Calculated properties

AlVO3 in R-3 by derived from Berry phases for the Born charges (r2SCAN+U) → largest principal Born charge of V 4.02 e